## La4ScTe7 (Cm)
r2SCAN+rVV10 results
minimum Sc–Te interatomic distance: 2.93 angstrom
minimum La–Te interatomic distance: 3.12 angstrom

## Ti2CoRh (Fm-3m)
r2SCAN results
minimum Ti–Co interatomic distance: 2.64 angstrom
minimum Ti–Rh interatomic distance: 2.64 angstrom

## Tl2MnTi2S6 (C2/m)
r2SCAN results
minimum Ti–S interatomic distance: 2.45 angstrom
minimum Mn–S interatomic distance: 2.55 angstrom
minimum Tl–S interatomic distance: 3.13 angstrom

## Ba4AgBi (C2/c)
r2SCAN results
minimum Ba–Ag interatomic distance: 3.33 angstrom
minimum Ba–Bi interatomic distance: 3.63 angstrom

## Cs2TlVF6 (R-3m)
r2SCAN+U results
minimum V–F interatomic distance: 1.95 angstrom
minimum Tl–F interatomic distance: 2.67 angstrom
minimum Cs–F interatomic distance: 3.27 angstrom

## C12H9FOS2 (P21)
r2SCAN+rVV10 results
minimum C–H interatomic distance: 1.08 angstrom
minimum C–O interatomic distance: 1.24 angstrom
minimum C–F interatomic distance: 1.35 angstrom
nearest-neighbour spacing d(C–C): 1.36 angstrom
minimum C–S interatomic distance: 1.72 angstrom

## Sc3MgRh (C2/m)
r2SCAN results
minimum Sc–Rh interatomic distance: 2.75 angstrom
minimum Sc–Mg interatomic distance: 3.07 angstrom

## Sr3Tl2Pb (Cmmm)
r2SCAN results
minimum Sr–Tl interatomic distance: 3.46 angstrom
minimum Sr–Pb interatomic distance: 3.51 angstrom

## K2UAs2Se6 (P-1)
r2SCAN+rVV10 results
minimum As–Se interatomic distance: 2.45 angstrom
minimum U–Se interatomic distance: 2.83 angstrom
minimum K–Se interatomic distance: 3.25 angstrom

## Al(SO4)(OH) (C2/c)
r2SCAN results
minimum H–O interatomic distance: 0.97 angstrom
minimum S–O interatomic distance: 1.47 angstrom
minimum Al–O interatomic distance: 1.85 angstrom

## K5AgP2 (P63/mmc)
r2SCAN+rVV10 results
minimum Ag–P interatomic distance: 2.40 angstrom
minimum K–P interatomic distance: 3.22 angstrom
minimum K–Ag interatomic distance: 3.24 angstrom

## Ag3IrCl6F2 (C2/m)
r2SCAN results
minimum Ag–F interatomic distance: 2.21 angstrom
minimum Ir–Cl interatomic distance: 2.31 angstrom

## GeSeBr2 (Pnna)
r2SCAN+rVV10 results
minimum Ge–Br interatomic distance: 2.30 angstrom
minimum Ge–Se interatomic distance: 2.36 angstrom

## ScCoRhSi2 (I-4m2)
r2SCAN results
minimum Co–Si interatomic distance: 2.30 angstrom
minimum Rh–Si interatomic distance: 2.30 angstrom
minimum Sc–Si interatomic distance: 2.97 angstrom

## Sr2Pd6CuGe (C2/m)
r2SCAN results
minimum Pd–Ge interatomic distance: 2.44 angstrom
minimum Pd–Cu interatomic distance: 2.53 angstrom
minimum Sr–Pd interatomic distance: 3.15 angstrom

## RbAtBr4 (C2/c)
r2SCAN+rVV10 results
minimum At–Br interatomic distance: 2.74 angstrom
minimum Rb–Br interatomic distance: 3.52 angstrom

## KHgMnBr6 (P-31c)
r2SCAN+U+rVV10 results
minimum Mn–Br interatomic distance: 2.60 angstrom
minimum Hg–Br interatomic distance: 2.79 angstrom
minimum K–Br interatomic distance: 3.23 angstrom

## Ac3PuO7 (Cmcm)
r2SCAN+U results
minimum Pu–O interatomic distance: 2.13 angstrom
minimum Ac–O interatomic distance: 2.44 angstrom

## Y2Ni2Si (C2/c)
r2SCAN results
minimum Ni–Si interatomic distance: 2.41 angstrom
minimum Y–Ni interatomic distance: 2.84 angstrom

## Nb12AuSn3 (Pmmm)
r2SCAN results
nearest-neighbour spacing d(Nb–Nb): 2.51 angstrom
minimum Nb–Sn interatomic distance: 2.92 angstrom
minimum Nb–Au interatomic distance: 2.93 angstrom

## Ba2Au4Ge5 (Fmmm)
r2SCAN results
minimum Au–Ge interatomic distance: 2.57 angstrom
minimum Ba–Au interatomic distance: 3.51 angstrom

## Ag2In2SiSe6 (Cc)
r2SCAN+rVV10 results
minimum Si–Se interatomic distance: 2.25 angstrom
minimum In–Se interatomic distance: 2.61 angstrom
minimum Ag–Se interatomic distance: 2.64 angstrom

## Ra3Nb2VO9 (P-3m1)
r2SCAN+U results
minimum Nb–O interatomic distance: 1.94 angstrom
minimum V–O interatomic distance: 2.16 angstrom
minimum Ra–O interatomic distance: 2.92 angstrom

## SrAg3Ga3 (P21/m)
r2SCAN results
nearest-neighbour spacing d(Ga–Ga): 2.53 angstrom
minimum Ag–Ga interatomic distance: 2.56 angstrom
minimum Sr–Ga interatomic distance: 3.34 angstrom